First-principles data

When SrSi6 (No. 63) is calculated with DFT (LDA), the unit cell volume (28 atoms) is 519.5 Å³.
When rutile HfO2 (No. 136) is calculated with DFT-r2SCAN, the conventional cell volume (6 atoms) is 75.38 Å³.
When TiSn4S8Se2 (No. 12) is calculated with r²SCAN+D3(BJ), the cell volume (Z = 2) is 691.1 Å³.
We ran rigid-ion Morse (force field) on Zr2TiGeO8 (No. 65) and found that its conventional cell volume (24 atoms) is 271.9 Å³.
When TaNb3C4 (Pm-3m) is calculated with TPSS, the unit cell volume is 91.09 Å³, the number of formula units Z is 1 and the volume per atom is 11.39 Å³.
When NaCl-type CsF is calculated with DFT-r2SCAN, the unit cell volume (8 atoms) is 217.5 Å³ and the volume per atom is 27.19 Å³.
We ran vdW-DF3-opt2 on pseudobrookite-type MgTi2O5 and found that its unit cell volume is 365.1 Å³ and its number of atoms in the cell is 32.
We ran DFT-PBEsol on HfNbTa6C4 (Cm) and found that its unit cell volume (Z = 2) is 333.4 Å³.
We ran r²SCAN+rVV10 on Mn4Fe(OH)10F9·2H2O (No. 1) and found that its unit-cell volume (Z = 1) is 388.0 Å³ and its volume per atom is 9.700 Å³.
We ran vdW-DF2 on V2MoCu (No. 225) and found that its volume of the conventional unit cell (Z = 4) is 234.8 Å³.
We ran PET-OMat-S (machine-learned potential) on Ag3Co3Sn2 (No. 6) and found that its cell volume V (8 atoms) is 129.5 Å³ and its volume per atom is 16.19 Å³.
We ran DFT-r2SCAN on pyrite-type OsS2 (No. 205) and found that its cell volume V (Z = 4) is 179.3 Å³.